Simulation summary

When Ho4O5Cl2 in #166 is calculated with r²SCAN, of the electrons alone, at long wavelengths, the birefringence magnitude is 0.094 and the optical index n is 1.912.
When Na3PO4 in Pmn21 is calculated with r2SCAN, the hydrostatic charge constant (dh) is 0.4 pC/N, the minimum principal converse piezoelectric coefficient d with the field along the polar axis is -8.0 pC/N, the maximum shear-mode piezoelectric charge coefficient is 18.3 pC/N and the largest squared coupling factor of the thickness-shear mode is 16.7 %.